First-principles data

CuLaCa2Ba (P4/mmm, No. 123) by r2SCAN -> energy above the ground-state hull 93 meV/atom, cohesive energy 2.78 eV/atom, electronic density of states at the Fermi level N(EF) 1.11 per eV per atom, bare linear specific-heat coefficient γb 13.15 mJ/(mol K²), mass density 3.52 g cm⁻³
Cu4Sc3Si2 (P-62m, No. 189) by r2SCAN -> energy above the ground-state hull 3 meV/atom, cohesive energy 4.65 eV/atom, electronic density of states at the Fermi level N(EF) 0.48 per eV per atom, bare linear specific-heat coefficient γb 10.17 mJ/(mol K²), mass density 5.33 g cm⁻³
Zr2CeNa3S6 (C2/m, No. 12) by r2SCAN -> energy above the ground-state hull 51 meV/atom, cohesive energy 4.84 eV/atom, electronic density of states at the Fermi level N(EF) 0.36 per eV per atom, bare linear specific-heat coefficient γb 10.2 mJ/(mol K²), mass density 3.75 g cm⁻³
MnFe2Pt5 (Cmmm) by r2SCAN -> energy above the ground-state hull 14 meV/atom, cohesive energy 5.54 eV/atom, electronic density of states at the Fermi level N(EF) 0.52 per eV per atom, bare linear specific-heat coefficient γb 9.76 mJ/(mol K²), mass density 16.35 g cm⁻³, E_form (SOC) -0.396 eV/atom